At the DFT-HSE06 level, a C atom occupying a Si site (C_Si) in glassy HfSiO (atomic ratio Hf:Si:O = 16.7:16.7:66.7) (average over sites) (remark: this method missed its lab check; a learned potential made the glass; only 3 of 6 sites gave a value) shows an ε_vert(-1→0) − E_VBM of 2.14 eV and an unrelaxed charge transition level, energy below E_CBM, -1 → 0 in the -1 geometry of 3.82 eV.